Computed values

* YScSbSe (#160): r2SCAN+rVV10 V_zz(Y) -2.18 ×10²¹ V/m², η_Q(Y) 0.00, V_zz(Sc) -0.79 ×10²¹ V/m², η_Q(Sc) 0.00, abs(C_Q) for Sc 4.20 MHz, highest nuclear quadrupole resonance frequency of scandium 0.900 MHz
* La2Pt3Ga (#69): r2SCAN V_zz(Ga) 13.7 ×10²¹ V/m², η_Q(Ga) 0.12, abs(C_Q) for Ga 56.7 MHz, highest nuclear quadrupole resonance frequency of gallium 28.4 MHz
* paraelectric SbSI (#62): r2SCAN+rVV10 V_zz(Sb) -20.0 ×10²¹ V/m², η_Q(Sb) 0.10, abs(C_Q) for Sb 263 MHz, highest nuclear quadrupole resonance frequency of antimony 78.7 MHz, V_zz(S) -6.89 ×10²¹ V/m², η_Q(S) 0.93
* Mo5Al (#12): r2SCAN V_zz(Al) -0.62 ×10²¹ V/m², η_Q(Al) 0.66, abs(C_Q) for Al 2.20 MHz, highest nuclear quadrupole resonance frequency of aluminum 0.614 MHz
* HfRh2Si2 (#139): r2SCAN V_zz(Si) -0.35 ×10²¹ V/m², η_Q(Si) 0.00
* K2NbO2F3 (#62): r2SCAN V_zz(Nb) -3.87 ×10²¹ V/m², η_Q(Nb) 0.24, abs(C_Q) for Nb 29.9 MHz, highest nuclear quadrupole resonance frequency of niobium 4.96 MHz
* BaAu2SiTe4 (I-42m): r2SCAN+rVV10 V_zz(Ba) -0.08 ×10²¹ V/m², η_Q(Ba) 0.00, abs(C_Q) for Ba 0.479 MHz, highest nuclear quadrupole resonance frequency of barium 0.240 MHz, V_zz(Si) 0.90 ×10²¹ V/m², η_Q(Si) 0.00
* YNi5Si3 (#62): r2SCAN V_zz(Y) 2.54 ×10²¹ V/m², η_Q(Y) 0.22
* MgZn (#62): r2SCAN V_zz(Mg) 0.66 ×10²¹ V/m², η_Q(Mg) 0.48, abs(C_Q) for Mg 3.19 MHz, highest nuclear quadrupole resonance frequency of magnesium 0.920 MHz, V_zz(Zn) 3.95 ×10²¹ V/m², η_Q(Zn) 0.39
* InTi3Se6 (#164): r2SCAN+rVV10 V_zz(In) 8.18 ×10²¹ V/m², η_Q(In) 0.00, abs(C_Q) for In 153 MHz, highest nuclear quadrupole resonance frequency of indium 25.5 MHz
* RaCaGdBiO6 (C2/c): r2SCAN V_zz(Gd) -10.0 ×10²¹ V/m², η_Q(Gd) 0.19, abs(C_Q) for Gd 307 MHz, highest nuclear quadrupole resonance frequency of gadolinium 155 MHz, V_zz(Bi) -10.8 ×10²¹ V/m², η_Q(Bi) 0.15
* BaAg2SiSe2S2 (Fmm2): r2SCAN+rVV10 V_zz(Ag) 10.8 ×10²¹ V/m², η_Q(Ag) 0.09, V_zz(Ba) -2.38 ×10²¹ V/m², η_Q(Ba) 0.88, abs(C_Q) for Ba 13.6 MHz, highest nuclear quadrupole resonance frequency of barium 7.63 MHz
* Ca2Ir3ZnAl4 (P-4m2): r2SCAN V_zz(Ca) 2.02 ×10²¹ V/m², η_Q(Ca) 0.27, abs(C_Q) for Ca 1.99 MHz, highest nuclear quadrupole resonance frequency of calcium 0.423 MHz, V_zz(Zn) 4.51 ×10²¹ V/m², η_Q(Zn) 0.00
* Ba2RhNbO6 (Fm-3m): r2SCAN V_zz(Ba) 0.00 ×10²¹ V/m², V_zz(Rh) 0.00 ×10²¹ V/m², V_zz(Nb) 0.00 ×10²¹ V/m², V_zz(O) 8.16 ×10²¹ V/m², η_Q(O) 0.00, abs(C_Q) for O 5.05 MHz
* EuV2Al20 (Fd-3m): r2SCAN V_zz(Eu) 0.00 ×10²¹ V/m², V_zz(V) -2.39 ×10²¹ V/m², η_Q(V) 0.00, abs(C_Q) for V 3.01 MHz, highest nuclear quadrupole resonance frequency of vanadium 0.645 MHz
* Ba2Pd(OH)6 (P21/c): r2SCAN V_zz(Ba) -6.96 ×10²¹ V/m², η_Q(Ba) 0.43, abs(C_Q) for Ba 39.7 MHz, highest nuclear quadrupole resonance frequency of barium 20.5 MHz
* Be2SnGeAs4 (#82): r2SCAN V_zz(As) -20.4 ×10²¹ V/m², η_Q(As) 0.57, abs(C_Q) for As 153 MHz, highest nuclear quadrupole resonance frequency of arsenic 80.7 MHz
* SrHfZrIr2 (#119): r2SCAN V_zz(Sr) 3.80 ×10²¹ V/m², η_Q(Sr) 0.00, abs(C_Q) for Sr 28.1 MHz, highest nuclear quadrupole resonance frequency of strontium 4.68 MHz, η_Q(Hf) 0.00
* RaSrLuBiO6 (Pc): r2SCAN V_zz(Lu) 2.05 ×10²¹ V/m², η_Q(Lu) 0.18, abs(C_Q) for Lu 173 MHz, highest nuclear quadrupole resonance frequency of lutetium 37.0 MHz, V_zz(Bi) 2.00 ×10²¹ V/m², η_Q(Bi) 0.80
* Ti3Pd2Al2 (R-3m): r2SCAN V_zz(Pd) 3.85 ×10²¹ V/m², η_Q(Pd) 0.00, abs(C_Q) for Pd 61.4 MHz, highest nuclear quadrupole resonance frequency of palladium 18.4 MHz, V_zz(Al) 1.88 ×10²¹ V/m², η_Q(Al) 0.00
* C17H11ClO2 (#4): r2SCAN+rVV10 V_zz(Cl) 35.5 ×10²¹ V/m², η_Q(Cl) 0.16, abs(C_Q) for Cl 70.2 MHz, highest nuclear quadrupole resonance frequency of chlorine 35.2 MHz
* Ba4CuAg3 (#25): r2SCAN V_zz(Cu) -2.89 ×10²¹ V/m², η_Q(Cu) 0.96, abs(C_Q) for Cu 15.4 MHz, highest nuclear quadrupole resonance frequency of copper 8.79 MHz
* LiSc2Mg5 (#139): r2SCAN V_zz(Li) 0.03 ×10²¹ V/m², V_zz(Sc) -0.94 ×10²¹ V/m², η_Q(Sc) 0.00, abs(C_Q) for Sc 4.99 MHz, highest nuclear quadrupole resonance frequency of scandium 1.07 MHz
* La2Ni4PdSb3 (#115): r2SCAN V_zz(La) -0.46 ×10²¹ V/m², η_Q(La) 0.52, abs(C_Q) for La 2.27 MHz, highest nuclear quadrupole resonance frequency of lanthanum 0.472 MHz, V_zz(Pd) 5.42 ×10²¹ V/m², η_Q(Pd) 0.00